Task: estimate the HSE06+D3 result for GaBiS (C2/m).
Answer: average nearest-neighbor distance around S (CN = 3) 2.389 Å